DFT results

* Ba3Cr2MoO9 in P63/mmc: r2SCAN+U volume of the unit cell 393.9 Å³, number of formula units Z 2
* PdV2O6 in P-1: r2SCAN+U conventional cell volume 103.0 Å³, number of formula units Z 1
* Ca2AuP in Fm-3m: vdW-DF3-opt2 volume of the conventional unit cell 354.8 Å³, number of atoms in the cell 16
* Zr6TaNi6B8 in P6/m: PBE unit cell volume 249.9 Å³, number of atoms in the cell 21
* Zr2MoAg in P4/mmm: LDA cell volume V (Z = 1) 73.34 Å³
* Pb7HgAl16Se16S16 in P2: HSEsol volume of the unit cell 1348 Å³, number of atoms in the cell 56
* MgSnAs2 in Ima2: PBE volume of the conventional unit cell 554.5 Å³, number of atoms in the cell 16
* KOsH2Br8 in P-1: r2SCAN+rVV10 conventional cell volume 347.4 Å³, number of atoms in the cell 12, volume per atom 28.95 Å³